Simulation summary

Q: What does r²SCAN give for orthorhombic WB?
A: The surface energy of the easiest face's energetically favored termination at the upper limit of the B chemical potential is 2.30 J m⁻² and the Φ (lowest-energy face, lowest-energy termination, B-rich limit) is 4.78 eV.